Computed values

Crystal  Space group  System  Theory  Formation energy per atom [eV/atom]
Sr<sub>4</sub>CaCdN<sub>2</sub>Bi<sub>2</sub>  P4/mmm  1 + 1 superlattice  DFT-r2SCAN  -1.0